DFT results

VASP (PBEsol) run on Ge, doped with 10^20.25 cm⁻³ Ga, grown at 900 °C finished: log₁₀(p/cm⁻³) = 20.25
VASP (PBEsol) run on WS2, doped with 10^19.5 cm⁻³ Nb, grown at 700 °C with anion share 0.7 finished: log₁₀(p/cm⁻³) = 18.99, solute supersaturation Δμ = -0.582 eV
Our DFT code (r²SCAN) run on BAs (dopant: Be, doping density: 10^19.7/cm³, growth: 880 °C at anion share 0.2) finished: log₁₀(p/cm⁻³) = 19.70, acceptor energy level = 0.0464 eV, solute supersaturation Δμ = 0.106 eV
Our DFT code (r²SCAN) run on zinc-doped GaAs with a dopant concentration of 10^19.3 cm⁻³, annealed at 400 °C after growth at 500 °C, an anion share of 0.2 and a hydrogen partial pressure of 10^−1 bar finished: log₁₀(p/cm⁻³) = 19.30, solute supersaturation Δμ = -0.105 eV
VASP (PBEsol with hybrid band edges) run on CuGaS2 grown at 850 °C (anion share 1, Cu share 1) with Mg at a doping level of 10^19 cm⁻³ finished: log₁₀(p/cm⁻³) = 17.53, log10(compensating charge concentration [cm^-3]) = 19.36, solute supersaturation Δμ = -0.308 eV
VASP (PBEsol with hybrid band edges) run on phosphorus-doped ZnTe with a dopant concentration of 10^17.25 cm⁻³, annealed at 400 °C after growth at 1000 °C, an anion share of 0.75 and a hydrogen partial pressure of 10^0 bar finished: log₁₀(p/cm⁻³) = 17.71, acceptor energy level = 0.0447 eV, log10(compensating charge concentration [cm^-3]) = 14.26, solute supersaturation Δμ = -0.689 eV
Our DFT code (r²SCAN) run on GaSe, doped with 10^18.1 cm⁻³ Cd and 10^20.7 cm⁻³ Te, grown at 900 °C with anion share 1 finished: log₁₀(p/cm⁻³) = 17.55, log10(compensating charge concentration [cm^-3]) = 14.4, solute supersaturation Δμ = 0.0207 eV
VASP (PBEsol) run on GaP (dopant: Zn, doping density: 10^18.5/cm³, growth: 800 °C at anion share 1) finished: log₁₀(p/cm⁻³) = 18.40, acceptor energy level = 0.0404 eV, log10 of the solid solubility limit in atoms/cm³ = 19.51, solute supersaturation Δμ = -0.434 eV
VASP (PBEsol) run on SnSe:Na (10% SnS, [Na] = 10^20.05 cm⁻³, growth temperature 400 °C, anion share 0.85) finished: log₁₀(p/cm⁻³) = 20.06, acceptor energy level = 0.00146 eV, log10(compensating charge concentration [cm^-3]) = 13.08, log10 of the solid solubility limit in atoms/cm³ = 20.42, solute supersaturation Δμ = -0.146 eV
VASP (PBEsol) run on Cu2O (dopant: Ca, doping density: 10^18/cm³, growth: 840 °C at anion share 1) finished: log₁₀(p/cm⁻³) = 20.58
VASP (PBEsol with hybrid band edges) run on 10^19.95 cm⁻³ Al-doped Si after growth at 650 °C in 10^−1.5 bar of hydrogen followed by an anneal at 650 °C finished: log₁₀(p/cm⁻³) = 19.67, acceptor energy level = 0.0327 eV, log10(compensating charge concentration [cm^-3]) = 19.14, log10 of the solid solubility limit in atoms/cm³ = 17.99, solute supersaturation Δμ = 0.621 eV
Our DFT code (r²SCAN) run on CdTe (dopant: P, doping density: 10^17.2/cm³, growth: 1000 °C at anion share 0.1) finished: log₁₀(p/cm⁻³) = 17.49, acceptor energy level = 0.0498 eV, solute supersaturation Δμ = -1.21 eV
VASP (PBEsol with hybrid band edges) run on arsenic-doped WSe2 with a dopant concentration of 10^17.1 cm⁻³, annealed at 425 °C after growth at 1100 °C, an anion share of 0.3 and a hydrogen partial pressure of 10^−3.5 bar finished: log₁₀(p/cm⁻³) = 16.44, acceptor energy level = 0.189 eV, log10 of the solid solubility limit in atoms/cm³ = 19.69, solute supersaturation Δμ = -0.870 eV
VASP (PBEsol) run on Si, doped with 10^20.25 cm⁻³ Tl, grown at 900 °C finished: log₁₀(p/cm⁻³) = 20.25, acceptor energy level = 0.107 eV, log10(compensating charge concentration [cm^-3]) = 15.28, solute supersaturation Δμ = 1.87 eV
Our DFT code (r²SCAN) run on Ge_(1−x)Si_x (x = 10%) co-doped with 10^20.45 cm⁻³ Ga and 10^19.8 cm⁻³ Sb and grown at 900 °C finished: log₁₀(p/cm⁻³) = 20.34, acceptor energy level = 0.0116 eV, log10 of the solid solubility limit in atoms/cm³ = 20.95
VASP (PBEsol with hybrid band edges) run on WSe2–WS2 alloy (30% WS2) doped with Ta to 10^20.7 cm⁻³, grown at 900 °C, anion share 0.7 and a hydrogen partial pressure of 10^−4 bar, with a post-growth anneal at 550 °C (remark: hydrogen from H2 or its compound with the anion, whichever gives it the lower chemical potential) finished: log₁₀(p/cm⁻³) = 20.70, log10 of the solid solubility limit in atoms/cm³ = 20.57, solute supersaturation Δμ = 0.0778 eV
VASP (PBEsol with hybrid band edges) run on SiC (polytype 4H, dopant Al, dopant concentration 10^20/cm³, growth temp. 1500 °C, anion share 1) finished: log₁₀(p/cm⁻³) = 17.29, log10(compensating charge concentration [cm^-3]) = 18.07, solute supersaturation Δμ = 0.426 eV
VASP (PBEsol with hybrid band edges) run on CuI (dopant: Zn, doping density: 10^15/cm³, growth: 200 °C at anion share 0.8) finished: log₁₀(p/cm⁻³) = 18.71, acceptor energy level = 0.150 eV
Our DFT code (r²SCAN) run on GaAs, doped with 10^16.9 cm⁻³ Zn, grown at 1000 °C with anion share 0.6 finished: log₁₀(p/cm⁻³) = 16.88, acceptor energy level = 0.0222 eV, log10 of the solid solubility limit in atoms/cm³ = 20.79, solute supersaturation Δμ = -1.72 eV
HSE (33% exact exchange) defect energies with mass action run on CuGaSe2, doped with 10^18.5 cm⁻³ Li, grown at 370 °C with anion share 1 and copper share 0.76 and 10^−2 bar of hydrogen, annealed at 350 °C finished: log₁₀(p/cm⁻³) = 17.80, log10(compensating charge concentration [cm^-3]) = 12.78, solute supersaturation Δμ = -0.404 eV
VASP (PBEsol with hybrid band edges) run on BAs with 50% BP, doped with 10^19.2 cm⁻³ Be, grown at 725 °C with anion share 1 and 10^−3.5 bar of hydrogen, annealed at 575 °C finished: log₁₀(p/cm⁻³) = 19.20, log10(compensating charge concentration [cm^-3]) = 14.03, solute supersaturation Δμ = 0.576 eV
HSE (33% exact exchange) defect energies in mass action run on SnS (dopant: Tl, doping density: 10^18.75/cm³, growth: 300 °C at anion share 1) finished: log₁₀(p/cm⁻³) = 18.75, log10(compensating charge concentration [cm^-3]) = 13.49, log10 of the solid solubility limit in atoms/cm³ = 18.93, solute supersaturation Δμ = -0.0407 eV
HSE06 defect energies with mass action run on WS2–MoS2 alloy (40% MoS2) doped with Nb to 10^20.55 cm⁻³, grown at 1100 °C, anion share 0.85 and a hydrogen partial pressure of 10^−2 bar, with a post-growth anneal at 500 °C (remark: hydrogen from H2 or its compound with the anion, whichever gives it the lower chemical potential) finished: log₁₀(p/cm⁻³) = 20.55, log10 of the solid solubility limit in atoms/cm³ = 20.68, solute supersaturation Δμ = -0.0945 eV
Our DFT code (r²SCAN) run on WSe2 doped to 10^20.7 cm⁻³ with niobium and grown at 1100 °C in 10^−2.5 bar of hydrogen with the anion chemical potential a fraction 0.7 of the way from the anion-poor to the anion-rich limit finished: log₁₀(p/cm⁻³) = 20.70, log10(compensating charge concentration [cm^-3]) = 15.24, solute supersaturation Δμ = -0.265 eV